First-principles data

Compound & Symmetry & Theory & Result \\
\hline
Li₆Ru₂O₇ & P1̄, No. 2 & r2SCAN shifted to the HSE06 gap & n_∞ 3.06; electronic contribution to the dielectric constant 9.39; zero-frequency electronic birefringence Δn(0) 1.257; refractive-index anisotropy at 589 nm 1.727; direct optical absorption onset E_onset at 1 μm⁻¹ 0.99 eV; calculated energy difference ΔE (absorption onset minus band gap) 0.11 eV \\
MnInCl2F & P4/mmm & r2SCAN+U shifted to the HSE06 gap & n_∞ 2.06; electronic contribution to the dielectric constant 4.25; 589 nm refractive index 2.17; zero-frequency electronic birefringence Δn(0) 0.009; refractive-index anisotropy at 589 nm 0.030; direct optical absorption onset E_onset at 1 μm⁻¹ 2.66 eV \\
Na₇O₂(PO₄) & Ibam, No. 72 & r2SCAN shifted to the HSE06 gap & n_∞ 1.57; electronic contribution to the dielectric constant 2.47; 589 nm refractive index 1.61; zero-frequency electronic birefringence Δn(0) 0.063; refractive-index anisotropy at 589 nm 0.075; V-number 17 \\
LiAgBr2 & P3m1 & r2SCAN+rVV10 shifted to the HSE06 gap & n_∞ 1.82; electronic contribution to the dielectric constant 3.31; 589 nm refractive index 1.86; zero-frequency electronic birefringence Δn(0) 0.028; refractive-index anisotropy at 589 nm 0.029; V-number 25 \\
LiSrC₃O₃N₃ & C2/c, No. 15 & r2SCAN shifted to the HSE06 gap & n_∞ 1.79; electronic contribution to the dielectric constant 3.20; 589 nm refractive index 1.82; zero-frequency electronic birefringence Δn(0) 0.348; refractive-index anisotropy at 589 nm 0.376; V-number 37 \\
Sr17Ta10S42 & P1 & r2SCAN+rVV10 shifted to the HSE06 gap & n_∞ 2.38; electronic contribution to the dielectric constant 5.65; 589 nm refractive index 2.56; zero-frequency electronic birefringence Δn(0) 0.034; refractive-index anisotropy at 589 nm 0.048; direct optical absorption onset E_onset at 1 μm⁻¹ 2.74 eV \\
Ac₂RuO₅ & I4/m, No. 87 & r2SCAN shifted to the HSE06 gap & n_∞ 2.34; electronic contribution to the dielectric constant 5.47; 589 nm refractive index 2.55; zero-frequency electronic birefringence Δn(0) 0.139; refractive-index anisotropy at 589 nm 0.281; direct optical absorption onset E_onset at 1 μm⁻¹ 2.53 eV \\
KSF₅ & Cc, No. 9 & r2SCAN shifted to the HSE06 gap & n_∞ 1.48; electronic contribution to the dielectric constant 2.20; 589 nm refractive index 1.50; zero-frequency electronic birefringence Δn(0) 0.130; refractive-index anisotropy at 589 nm 0.137; V-number 58 \\
Rb₂LaPuO₆ & Fm3̄m, No. 225 & r2SCAN shifted to the HSE06 gap & n_∞ 2.11; electronic contribution to the dielectric constant 4.46; 589 nm refractive index 2.22; V-number 12; direct optical absorption onset E_onset at 1 μm⁻¹ 3.38 eV; calculated energy difference ΔE (absorption onset minus band gap) 0.12 eV \\
CuInAt4 & I-4 & r2SCAN shifted to the HSE06 gap with spin–orbit coupling & n_∞ 2.65; electronic contribution to the dielectric constant 7.05; 589 nm refractive index 3.05; zero-frequency electronic birefringence Δn(0) 0.056; refractive-index anisotropy at 589 nm 0.148; direct optical absorption onset E_onset at 1 μm⁻¹ 1.04 eV \\
Cs3NaNp2Te6 & C2/m & r2SCAN+rVV10 shifted to the HSE06 gap & n_∞ 2.49; electronic contribution to the dielectric constant 6.19; 589 nm refractive index 2.92; zero-frequency electronic birefringence Δn(0) 0.186; refractive-index anisotropy at 589 nm 0.562; direct optical absorption onset E_onset at 1 μm⁻¹ 1.72 eV \\
Na₄Sc₃TcO₈ & R3̄m, No. 166 & r2SCAN shifted to the HSE06 gap & n_∞ 1.98; electronic contribution to the dielectric constant 3.92; 589 nm refractive index 2.42; zero-frequency electronic birefringence Δn(0) 0.249; refractive-index anisotropy at 589 nm 1.285; direct optical absorption onset E_onset at 1 μm⁻¹ 2.01 eV \\